First-principles data

Boltzmann equation in r²SCAN predicts that AlRhO3 (space group R3m) has a Wigner coherence term as a fraction of the total lattice thermal conductivity at 300 K (r2SCAN, Boltzmann transport) of 0.21 %, a max/min LTC anisotropy at 300 K (DFT-r2SCAN + BTE) of 2.35, a minimum principal component of κph(300 K) from the BTE at the r²SCAN level of 47.58 W/mK, an average relative linewidth ⟨Γ/ω⟩ at 300 K from the r2SCAN phonon Boltzmann equation of 0.41 % and a Tr(κL)/3 at 300 K from DFT (r2SCAN) and the Boltzmann transport equation of 90.47 W/mK.